DFT results

Ga4Ir3Sr [P4/mmm, #123]
functional: DFT-r2SCAN
mean atomic volume: 18 A^3/atom

Y6Al2CN [Fm-3m]
functional: DFT-r2SCAN
mean atomic volume: 22 A^3/atom

Ga6InAs3Sb4 [R3m, #160]
functional: DFT-PBEsol
mean atomic volume: 27 A^3/atom

Fe3YSi2 [P6/mmm, #191]
functional: DFT-r2SCAN
mean atomic volume: 14 A^3/atom